Simulation summary

* HoRh6Ge4 (space group P-6m2): DFT-r2SCAN mean ε2 of the transitions between bands from 800 to 2500 nm 36.0, mean absorption of a small sphere in water from 700 to 1350 nm 4.5 μm² per μm³, mean absorption of a small sphere in water from 400 to 700 nm 14.1 μm² per μm³
* ScIr3B (space group Pm-3m): DFT-r2SCAN mean ε2 of the transitions between bands from 800 to 2500 nm 16.4, mean absorption of a small sphere in water from 700 to 1350 nm 4.6 μm² per μm³, mean absorption of a small sphere in water from 400 to 700 nm 7.5 μm² per μm³
* MnRhBe2 (space group Fm-3m): DFT-r2SCAN mean ε2 of the transitions between bands from 800 to 2500 nm 17.3, mean absorption of a small sphere in water from 700 to 1350 nm 6.9 μm² per μm³, mean absorption of a small sphere in water from 400 to 700 nm 17.2 μm² per μm³
* Er6Ga2Al (space group #71): r2SCAN+rVV10 mean ε2 of the transitions between bands from 800 to 2500 nm 37.9, mean absorption of a small sphere in water from 700 to 1350 nm 4.9 μm² per μm³, mean absorption of a small sphere in water from 400 to 700 nm 19.5 μm² per μm³